Computed values

DFT-r2SCAN run on tetragonal Ba3Nb5O10 (space group I4mm) finished: net magnetisation per formula unit = 0.00 μB
DFT-PBEsol run on rhombohedral Co2Fe3 (space group R-3m) finished: net magnetisation per formula unit = 10.93 μB
DFT-r2SCAN run on triclinic Co4Rh2Ni5 (space group P1) (remark: another spin order may be lower) finished: net magnetisation per formula unit = 13.01 μB
DFT-PBE run on cubic Mn15Fe8B6 (space group Fm-3m) (remark: another spin order may be lower) finished: net magnetisation per formula unit = 19.08 μB